Formula	Symmetry	Case	Theory	Lowest q = 0 optical phonon frequency ν_opt (minus sign if imaginary) [1/cm]
Ga4BAs5	I-4m2	+2% [100] uniaxial strain, lateral dimensions fixed	DFT (r2SCAN)	65.39